Calculated properties

Q: What does PBEsol give for Fe2NiPb [P4/mmm] (remark: another spin order may be lower)?
A: The total spin moment per formula unit is 4.89 μB.

Task: estimate the HSE06+D3 result for Bi₂Ga₄O₈(O₂) [P2₁/c].
Answer: total spin moment 0.00 μB/formula unit